Simulation summary

non-crystalline Sb41Te59; r2SCAN+rVV10 (remark: a learned potential made the glass; its conductivities tend to be high); Cahill-Pohl minimum thermal conductivity at 300 K 0.23 W/(m K); Cahill-Pohl minimum thermal conductivity at high temperature 0.23 W/(m K); longitudinal speed of sound 2.16 km/s; transverse speed of sound 1.15 km/s